DFT results

formula & space group & case & method & remark & result \\
\hline
Mg3MoN3 & Cmcm & - & PBEsol+DMFT & - & electronic specific-heat coefficient γ 2.681 mJ/(mol K²) \\
PtSn4 & Ccce & - & r2SCAN & - & vibrational entropy S_vib at T = 50 K 37.0 J/(mol K); vibrational entropy S_vib at T = 100 K 97.0 J/(mol K); vibrational entropy S_vib at T = 200 K 175.0 J/(mol K); vibrational entropy S_vib at T = 298 K 223.0 J/(mol K); vibrational entropy S_vib at T = 600 K 309.0 J/(mol K); vibrational entropy S_vib at T = 1000 K 372.5 J/(mol K) \\
tetragonal dimolybdenum nitride (Mo2N) & - & +3.6% [110]/[001] shear strain & PBEsol+DMFT & - & electronic specific-heat coefficient γ 6.441 mJ/(mol K²) \\
Fr2Cu3CoF12 & C2/m & - & r2SCAN+U & - & DOS at EF 0.06 per eV per atom; unrenormalised electronic heat capacity coefficient 2.7 mJ/(mol K²); ρ_calc 5.60 g/cm3; ΔEf with SOC -2.229 eV/atom; N(EF) with SOC 0.06 per eV per atom \\
K2CrRh2S6 & C2/m & - & r2SCAN & - & energy above the convex hull 35 meV atom⁻¹; E_coh per atom 4.00 eV/atom; DOS at EF 0.50 per eV per atom; unrenormalised electronic heat capacity coefficient 13.1 mJ/(mol K²); ρ_calc 3.70 g/cm3 \\
Sr2RuGa3 & P6_3/mmc & - & r2SCAN & - & energy above the convex hull 63 meV atom⁻¹; E_coh per atom 3.47 eV/atom; DOS at EF 0.54 per eV per atom; unrenormalised electronic heat capacity coefficient 7.62 mJ/(mol K²); ρ_calc 6.21 g/cm3 \\
AuSn4 with 2/4 of the Au sublattice occupied by Fe and 8/16 of the Sn sublattice by Bi & - & - & r2SCAN & it fails the test of stability & volumetric change from elements to compound -7.25 %; enthalpy of formation 0.1000 eV/atom; reaction energy for formation from competing phases 0.1514 eV/atom \\
Mg2CrWO6 & P1 & - & r2SCAN+U & - & CV at 50 K 14 J/(mol K); CV at 100 K 56 J/(mol K); CV at 200 K 138 J/(mol K); CV at 298 K 184 J/(mol K); CV at 600 K 229 J/(mol K); CV at 1000 K 242 J/(mol K) \\
MgAg6Al2 & C2/c & - & r2SCAN & - & energy above the convex hull 48 meV atom⁻¹; E_coh per atom 2.96 eV/atom; DOS at EF 0.24 per eV per atom; unrenormalised electronic heat capacity coefficient 5.04 mJ/(mol K²); ρ_calc 7.92 g/cm3 \\
Cu5AlP & P4/mmm & - & r2SCAN & - & energy above the convex hull 94 meV atom⁻¹; E_coh per atom 3.90 eV/atom; DOS at EF 0.28 per eV per atom; unrenormalised electronic heat capacity coefficient 4.69 mJ/(mol K²); ρ_calc 7.01 g/cm3 \\
CrIr4 & - & slab model of the (110) surface, approximately 8 Å thick, {210} in cubic notation, with cobalt replacing the outermost iridium & PBEsol+DMFT & - & electronic specific-heat coefficient γ 41.135 mJ/(mol K²) \\
ordered BeTe0.75Se0.25 & P-4m2 & - & r2SCAN & - & vibrational entropy S_vib at T = 50 K 5.2 J/(mol K); vibrational entropy S_vib at T = 100 K 16.4 J/(mol K); vibrational entropy S_vib at T = 200 K 35.4 J/(mol K); vibrational entropy S_vib at T = 298 K 50.6 J/(mol K); vibrational entropy S_vib at T = 600 K 81.8 J/(mol K); vibrational entropy S_vib at T = 1000 K 106.4 J/(mol K) \\